DFT results

Within PBEsol+DMFT, Mg3Ti4Al (P4/mmm) is found to have an electronic heat capacity coefficient γ of 21.808 mJ/(mol K²).